DFT results

compound & symmetry & method & remark & formation energy [eV per atom] \\
\hline
BaAg2Al4 & Cmmm & r2SCAN meta-GGA & - & -0.1 \\
monoclinic CuNi$_2$S$_2$Te$_4$ & No. 8 & rVV10 & - & -0.1 \\
triclinic copper molybdenum oxide (CuMoO$_4$) & No. 2 & r²SCAN+U & - & -1.5 \\
Ca4TeSI2 & P2/m & r²SCAN+D3(BJ)-ATM+SOC & - & -1.8 \\
tetragonal VPt$_7$ intermetallic & No. 139 & DFT-LDA & doubtful: it includes the strain energy of another functional's geometry & -0.3 \\
monoclinic lithium iron oxide (Li$_2$FeO$_2$) & No. 12 & r²SCAN+U & - & -1.8 \\
hexagonal scandium rhodium silicide (Sc$_2$RhSi$_3$) & No. 194 & r2SCAN meta-GGA & - & -0.9 \\
BaLa2MnO5 & I4/mcm & r²SCAN+U & - & -3.2 \\